First-principles data

The (213̄0) surface plane of hexagonal Mo₂ZnN (P6₃/mmc, No. 194) was studied in DFT (PBEsol), where its surface energy equals 2.15 J/m².

The (310) surface plane of cubic MgIn₅S₈ (F4̄3m, No. 216) was studied in r2SCAN meta-GGA, where its surface energy equals 0.37 J/m².

The (100) surface plane of monoclinic Bi₂AlS₄Br (Pm, No. 6) was studied in r²SCAN+D4, where its surface energy equals 0.29 J/m².

The (001) surface plane of monoclinic AgSc(SO₄)₂ (C2/m, No. 12) (top layer a half-occupied layer of Ag, then O) was studied in r2SCAN meta-GGA, where its surface energy equals 0.30 J/m².

The (001) surface of Ruddlesden-Popper Ba2ZrO4 (I4/mmm) was studied in r²SCAN+rVV10, where its surface energy equals 0.75 J/m².

Within HSE06 hybrid DFT, the (101̄0) surface plane of rhombohedral Mo₃Co₃Al₂ (R32, No. 155) (4.0 Å film) (remark: doubtful: it includes the strain energy of another functional's geometry) is found to have a surface energy of 2.35 J/m².

Within HSE06 hybrid DFT, the (10-11) surface of VW8Mo4 (R-3m) (7.6 Å film) (remark: doubtful: it includes the strain energy of another functional's geometry) is found to have a surface energy of 4.01 J/m².

Within r2SCAN meta-GGA, the (010) surface of NaFeS2 (C2/c) is found to have a surface energy of 0.16 J/m².

Within r²SCAN+U, the (110) surface of MnFeO(BO3) (Pnma) (ending in half a plane of O over B) is found to have a surface energy of 0.85 J/m².

The (001) surface plane of monoclinic SrP₂ (P2₁/c, No. 14) (5.9 Å film) was studied in DFT (PBEsol), where its surface energy equals 0.58 J/m².

The (0001) surface plane of trigonal Pd₂SnSe₃ (P3̄m1, No. 164) (15.0 Å film) was studied in PET-OMat-S (machine-learned potential), where its surface energy equals 0.24 J/m².

Within r²SCAN+rVV10, the (211) surface plane of coloradoite (mercury(II) telluride) is found to have a surface energy of 0.30 J/m².